Simulation summary

r2SCAN meta-GGA gives Li2PbPuS4 (P2/m) a hole mass (at 6° from the normal to the ab plane) of 0.50 m_e, a hole mass (along b) of 1.6 m_e and a hole mass (at 6° from a) of 3.7 m_e. r2SCAN+rVV10 predicts that Cs2BaSnO4 (I-4) has a hole mass (in the ab plane) of 2.7 m_e and a hole mass (along c) of 49 m_e. r2SCAN+rVV10 predicts that RbCeAgSe3 (Cmcm) has a hole mass (along a) of 0.60 m_e, a hole mass (along c) of 2.2 m_e and a hole mass (along b) of 21 m_e. r2SCAN+rVV10 predicts that (NH4)2CuCl4·2H2O (P42/mnm) has a hole mass (in the ab plane) of 4.7 m_e and a hole mass (along c) of 9.6 m_e.